orthorhombic BaTe2O6 in Cmcm, no. 63 by HSE06 hybrid DFT => least vertical distance from the electrons' band to the next, near its edge, in HSE06, up to 5 eV 1.50 eV
hexagonal InGdO3 in P63cm, no. 185, carriers: electrons by HSE06 hybrid DFT (remark: without spin-orbit coupling) => least vertical distance from the electrons' band to the next, near its edge, in HSE06, up to 5 eV 0.92 eV